Calculations on BaZnGe (space group P63/mmc) with HSE06 yield a volume of the conventional unit cell (Z = 2) of 167.8 Å³.

Calculations on SrAsP₂ (space group Cm, No. 8) with MACE-MPA-0 (machine-learned potential) yield a volume of the conventional unit cell (Z = 4) of 377.0 Å³.

With r2SCAN, we obtain for SrFeN₂ (strontium iron nitride) (space group Cmce, No. 64) a volume of the conventional unit cell (32 atoms) of 445.4 Å³ and a volume per atom of 13.92 Å³.

Calculations on Ca₂AuN (calcium gold nitride) (space group Cmcm, No. 63) with r2SCAN+rVV10 yield a volume of the conventional unit cell of 309.1 Å³ and a number of formula units Z of 4.

Calculations on anti-K2NiF4-type Ca₄As₂O with PBEsol yield a volume of the conventional unit cell of 309.1 Å³ and a number of atoms in the cell of 14.

Calculations on YB₆ (yttrium boride) (space group Pm-3m, No. 221) with r2SCAN yield a volume of the conventional unit cell (Z = 1) of 68.42 Å³ and a volume per atom of 9.774 Å³.

With vdW-DF-cx, we obtain for TlF (space group Pbcm) a volume of the conventional unit cell (8 atoms) of 168.2 Å³.

With r2SCAN, we obtain for HfCr2SiC4 (space group P3m1) a volume of the conventional unit cell of 92.06 Å³ and a number of formula units Z of 1.

Calculations on BaCeCl₃F₃ (space group P-6, No. 174) with r2SCAN yield a volume of the conventional unit cell of 167.1 Å³, a number of formula units Z of 1 and a volume per atom of 20.89 Å³.

Calculations on BaCaBi (space group P4/nmm) with PBEsol yield a volume of the conventional unit cell of 225.6 Å³, a number of formula units Z of 2 and a volume per atom of 37.61 Å³.

Calculations on Ti₂Hf₅C₇ (titanium hafnium carbide) (space group R3m, No. 160) with B3LYP yield a volume of the conventional unit cell (hexagonal axes) of 643.8 Å³ and a number of formula units Z of 3.

With HSE06+D3, we obtain for Bi₂ZnTiO₆ (bismuth zinc titanium oxide) (space group P4mm, No. 99) a volume of the conventional unit cell of 129.8 Å³ and a number of formula units Z of 1.

Calculations on Nb₃C (niobium carbide) (space group Cmcm, No. 63) with vdW-DF2 yield a volume of the conventional unit cell of 247.0 Å³ and a number of atoms in the cell of 16.

With r2SCAN, we obtain for Ti3Rh2IrAs3 (space group P3m1) a volume of the conventional unit cell (Z = 1) of 151.7 Å³ and a volume per atom of 16.86 Å³.

Calculations on GeSiO₄ (space group I-4, No. 82) with rSCAN yield a volume of the conventional unit cell of 184.4 Å³ and a number of atoms in the cell of 12.

With GFN1-xTB (tight binding), we obtain for Sn₃CSi₁₂ (space group P3m1, No. 156) a volume of the conventional unit cell of 340.3 Å³ and a number of formula units Z of 1.

With SevenNet-0 (machine-learned potential), we obtain for BiAs (bismuth arsenide) (space group R3m, No. 160) a volume of the conventional unit cell (hexagonal axes, 6 atoms) of 175.1 Å³.

Calculations on TiCl4 (space group P21/c) with RPBE (remark: it relaxed far from the starting structure) yield a volume of the conventional unit cell (Z = 4) of 1006 Å³.

With r2SCAN, we obtain for BaSr3O8 (space group Fmmm) a volume of the conventional unit cell of 764.6 Å³, a number of atoms in the cell of 48 and a volume per atom of 15.93 Å³.

With r2SCAN+rVV10, we obtain for Mn₂IrTe₆ (manganese iridium telluride) (space group P-31m, No. 162) a volume of the conventional unit cell of 232.2 Å³, a number of formula units Z of 1 and a volume per atom of 25.80 Å³.

With PET-OMat-S (machine-learned potential), we obtain for TaPd4Au3 (space group I4/mmm) a volume of the conventional unit cell of 263.5 Å³ and a number of atoms in the cell of 16.

With HSE06+D3, we obtain for ScInSe₃ (scandium indium selenide) (space group Cmc2₁, No. 36) a volume of the conventional unit cell of 517.0 Å³ and a number of atoms in the cell of 20.

Calculations on ScPdP (scandium palladium phosphide) (space group F-43m, No. 216) with MS2 yield a volume of the conventional unit cell of 213.5 Å³, a number of formula units Z of 4 and a volume per atom of 17.79 Å³.

Calculations on Pd₂AgSb (palladium silver antimonide) (space group Fm-3m, No. 225) with MACE-MPA-0 (machine-learned potential) yield a volume of the conventional unit cell (16 atoms) of 280.8 Å³ and a volume per atom of 17.55 Å³.